First-principles data

rhombohedral Al2GaInP4 [R3m]; PET-MAD-S 1.6 (machine-learned potential); volume of the unit cell (hexagonal axes): 521.0 Å³; number of formula units Z: 3
In2AlGaSe4 [P1]; PBEsol; unit cell volume: 206.2 Å³; number of formula units Z: 1